First-principles data

| Formula | Space group | Method | Result |
|---|---|---|---|
| NbRuPt intermetallic | Cmcm | r2SCAN meta-GGA | density of states at the Fermi level with spin-orbit coupling 0.90 per eV per atom; cohesive energy with SOC 6.32 eV/atom |
| BaCaAu2 intermetallic | Amm2 | r2SCAN meta-GGA | density of states at the Fermi level with spin-orbit coupling 0.66 per eV per atom |
| strontium gold silicide (Sr2AuSi3) | Fmmm | r2SCAN meta-GGA | density of states at the Fermi level with spin-orbit coupling 0.12 per eV per atom |
| Ba2Ge2Bi | Cmmm | r2SCAN+rVV10 | density of states at the Fermi level with spin-orbit coupling 0.42 per eV per atom |
| Hf4C2As | Cmcm | r2SCAN meta-GGA | density of states at the Fermi level with spin-orbit coupling 0.26 per eV per atom |
| MnPt2Al8 intermetallic | Immm | r2SCAN meta-GGA | density of states at the Fermi level with spin-orbit coupling 0.30 per eV per atom; cohesive energy with SOC 4.37 eV/atom |
| NbMnIrAl intermetallic | F-43m | r2SCAN meta-GGA | density of states at the Fermi level with spin-orbit coupling 0.02 per eV per atom; cohesive energy with SOC 5.43 eV/atom |
| strontium iridium silicide (SrIr3Si2) | P6/mmm | r2SCAN meta-GGA | density of states at the Fermi level with spin-orbit coupling 0.31 per eV per atom |
| HfCoCu intermetallic | Cmcm | r2SCAN meta-GGA | density of states at the Fermi level with spin-orbit coupling 0.71 per eV per atom; cohesive energy with SOC 5.04 eV/atom |
| Hf3TiIn intermetallic | Cmcm | r2SCAN meta-GGA | density of states at the Fermi level with spin-orbit coupling 0.82 per eV per atom |
| BaAuZn intermetallic | Immm | r2SCAN meta-GGA | density of states at the Fermi level with spin-orbit coupling 0.54 per eV per atom |
| CuNiIO6 | P42nm | r2SCAN meta-GGA | density of states at the Fermi level with spin-orbit coupling 0.04 per eV per atom |